First-principles data

compound	symmetry	functional	energy separation to the next band at the valence band maximum [eV]
triclinic Zr3SnO8	#1	a calculation of effective masses (r²SCAN on HSE06's structure, without spin-orbit coupling)	0.30